Simulation summary

r²SCAN gives alpha-K3NiO2 a V_zz at the Ni nucleus of -16.5 ×10²¹ V/m², an electric field gradient asymmetry η at the nickel nucleus of 0.99, a magnitude of C_Q(Ni) of 64.6 MHz, a highest pure quadrupole resonance frequency of nickel of 37.2 MHz, a V_zz at the O nucleus of -4.13 ×10²¹ V/m² and an electric field gradient asymmetry η at the oxygen nucleus of 0.22.
r2SCAN+rVV10 predicts that C28H28N2O8 [P-1] has a per-atom electron population of the occupied C(2p) states of 2.7, an occupied C 2p band center relative to the valence band maximum of -4.83 eV, a per-atom electron population of the occupied H(1s) states of 0.7, an occupied H 1s band center relative to the valence band maximum of -5.07 eV, a per-atom electron population of the occupied O(2p) states of 4.5 and an occupied O 2p band center relative to the valence band maximum of -3.73 eV.
r²SCAN predicts that ScZn5 [F-43m] (cell parameters taken from ScCu5) has a minimum optical phonon frequency ω_min at the Γ point (imaginary modes negative) of 94.18 cm⁻¹.
LDA gives BaPt2Sb2 [I4/mmm] a V/N of 24.3 Å³/atom.